Simulation summary

Task: estimate the r2SCAN result for SrTaO₂N in Ima2, No. 46.
Answer: Tr(ε∞)/3 6.77

Experimentally, Te (P3121) has an electronic permittivity of 38 (along c, 298 K) and a static permittivity of 39.5 (trigonal).
Q: What does r2SCAN give for Te-I?
A: The Tr(ε∞)/3 is 32.80, the orientationally averaged static dielectric constant ε(0) is 43.3, the average polar phonon energy is 13 meV and the average phonon energy is 11 meV.

Task: estimate the r2SCAN+rVV10 and r2SCAN result for BaAgSb in P6₃/mmc, No. 194.
Answer: Tr(ε∞)/3 12.52

Q: What does r2SCAN give for Zr₂Pd₂InSb in I4̄2d, No. 122?
A: The Tr(ε∞)/3 is 19.67.